Crystal  Space group  Method  Remark  Result
beta′-NbRu  -  DFT-r2SCAN  -  cell volume (2 atoms) 31.62 Å³; volume per atom 15.81 Å³
PtKrF6  P-1  DFT-r2SCAN  -  cell volume (Z = 1) 147.0 Å³
rhombohedral CSi5  R32, rhombohedral  PET-OMat-S (machine-learned potential)  -  unit cell volume (hexagonal axes) 589.5 Å³; number of formula units Z 6
orthorhombic WPdSi  Pnma, orthorhombic  MACE-MPA-0 (machine-learned potential)  doubtful: it relaxed to a cell whose proportions differ from the given one's by over 8%  unit cell volume 166.7 Å³; number of formula units Z 4
ReNi2  Immm  DFT-r2SCAN  -  unit-cell volume 70.62 Å³; number of atoms in the cell 6
tetragonal Pd3Au  I4/mmm, tetragonal  DFT-r2SCAN  -  volume of the unit cell 124.4 Å³; number of atoms in the cell 8
tetragonal MnCu4S5  I-4, tetragonal  MACE-MPA-0 (machine-learned potential)  -  volume of the unit cell (Z = 2) 359.3 Å³
hexagonal Nb2CN  P-6m2, hexagonal  PET-MAD-S 1.6 (machine-learned potential)  -  unit cell volume 88.26 Å³; number of formula units Z 2